At the r²SCAN level, GdCuO3 [R-3c] shows a root-mean-square displacement of Gd along one axis at 298 K of 0.081 Å, a root-mean-square displacement of Cu along one axis at 298 K of 0.057 Å and a root-mean-square displacement of O along one axis at 298 K of 0.100 Å.
According to r²SCAN, TbPO$_4$ [I4$_1$/amd] has a root-mean-square displacement of Tb along one axis at 298 K of 0.061 Å, a root-mean-square displacement of P along one axis at 298 K of 0.060 Å and a root-mean-square displacement of O along one axis at 298 K of 0.082 Å.